Calculated properties

crystal; symmetry; case; theory; remark; result
Au(100)–monolayer SnS2 interface; -; -; r2SCAN+rVV10 with HSE06 band edges; this method failed a lab check: a barrier's change between two contacts, against spectra; "Φ_Bn 0.164 eV; Φ_Bp 2.30 eV"
Nb2Ta2C3; R3m; superlattice, 4/4 stacking; hybrid DFT (HSE06); -; E_f -0.76 eV per atom
Be2CaAs2; P-3m1; -; DFT (r2SCAN); -; E_f -0.76 eV per atom
Al3Ga4AgCa2; P-4m2; -; DFT (r2SCAN); -; "Ag 4d PDOS per atom integrated over occupied states 9.7; band center ε_4d − E_F of occupied Ag states -5.31 eV; Ga 4s PDOS per atom integrated over occupied states 1.1; band center ε_4s − E_F of occupied Ga states -6.68 eV; Ga 4p PDOS per atom integrated over occupied states 2.5; band center ε_4p − E_F of occupied Ga states -3.00 eV"
InAg3Mg; P21/c; -; DFT (r2SCAN); -; "unsigned quadrupole coupling constant (QCC) of In 109 MHz; max. NQR freq. (In) 16.9 MHz"
C10H8N2Se; P-1; -; r2SCAN+rVV10; -; "dE_g/dP -149 meV/GPa; calculated derivative of the band gap with respect to ln V 1.76 eV; calculated logarithmic volume derivative of the minimum direct bandgap 1.23 eV; inverse volume compressibility 11.8 GPa"
Nb2Cs5S4Cl9; Immm; -; r2SCAN+rVV10; -; E_f -1.84 eV per atom
ScBa3P3; Pnma; -; r2SCAN+rVV10; -; bulk modulus K 38 GPa
AlGa3PAs3; Pmm2; -; DFT (LDA); -; calculated minimum vertical band gap 0.986 eV
FeAg3F8; P1; -; r2SCAN+U; has imaginary modes; largest imaginary phonon frequency -16 cm-1
AgNiBa4O8; Cmmm; uniaxial strain ε = -2% along [100]; DFT (PBEsol); -; total magnetic moment per atom 0.05 μB per atom
InHg3Li6; P21/m; -; DFT (r2SCAN); -; "root mean square Fermi velocity 7.55 10⁵ m/s; plasma frequency along the a axis 4.61 eV; plasma frequency for light polarized along b 5.38 eV; unscreened plasma frequency along c 4.25 eV"
Rb2Tl3NpO6; C2/m; -; r2SCAN shifted to the HSE06 gap; -; "calculated absorption onset relative to the band gap 0.93 eV; E_onset (direct absorption, α = 10/μm) 4.10 eV; direct-transition absorption coefficient α(589 nm) 0.00 per μm; ideal solar cell efficiency η (thickness L = 0.5 μm, direct absorption) 3.6 %"
Cd2GeSiAs4; I-4; -; r2SCAN+rVV10; -; "r.m.s. amplitude of thermal vibration of Cd along the c-axis at T = 298 K 0.132 angstrom; rms thermal displacement of Cd atoms normal to the c axis at 298 K 0.124 angstrom; r.m.s. amplitude of thermal vibration of Ge along the c-axis at T = 298 K 0.093 angstrom; rms thermal displacement of Ge atoms normal to the c axis at 298 K 0.096 angstrom; r.m.s. amplitude of thermal vibration of Si along the c-axis at T = 298 K 0.091 angstrom; rms thermal displacement of Si atoms normal to the c axis at 298 K 0.094 angstrom"
CrP2O6; C2/c; -; hybrid DFT (HSE06); -; magnitude of the largest Cr magnetic moment within atomic spheres 3.07 Bohr magnetons
LiBeAs; P4/nmm; -; DFT (r2SCAN); -; r2SCAN high-frequency relative permittivity 8.09